Simulation summary

| Compound | Symmetry | System | Method | Remark | Calculated band gap Eg [eV] | experiment |
|---|---|---|---|---|---|---|
| Mn4V3Nb | Pmmm | - | DFT (r2SCAN) | - | 0.00 | - |
| NbCsCl3 | P6_3/mmc | - | DFT (PBEsol) | doubtful: a missing or small moment may come from starting with too little spin, or none | 0.00 | - |
| YFrS2 | P6_3/mmc | - | LAK | - | 2.70 | - |
| CaPrO(BO3) | Pnma | - | hybrid DFT (HSE06) | 4f levels left out | 5.52 | - |
| α-MoNiO4 | - | biaxial ε∥ = +2.4%, (100) plane | optB88-vdW | - | 1.17 | unstrained MoNiO4 (C2/m): optical gap = 2.81 eV (powder, UV-Vis diffuse reflectance) |
| Sr2HIO6 | P1 | - | hybrid DFT (HSE06) | - | 4.41 | - |
| HgCd2Se3 | P-4m2 | - | hybrid DFT (HSE06) | - | 0.89 | - |
| NaAs | P2_12_12_1 | - | DFT (r2SCAN) | - | 0.87 | - |
| Cs2AuI | R3m | - | RS-DDH | - | 4.46 | - |
| In3BAs4 | Pmm2 | - | hybrid DFT (HSE06) | - | 0.44 | - |
| Zr6N5 | C2/m | - | DFT (r2SCAN) | - | 0.00 | - |
| Ru2CaS5O | Cm | +2% uniaxial strain parallel to [100] | DFT (r2SCAN) | - | 0.00 | - |